First-principles data

Calculations on Ag2Au2In [C2/c] with r2SCAN yield a modulus of rigidity of 22 GPa and an elastic modulus of 61 GPa.